Simulation summary

We ran r2SCAN on Ta<sub>3</sub>VMn<sub>2</sub> (space group P4/mmm, #123) and found that its largest spin moment within a sphere is 0.59 μB.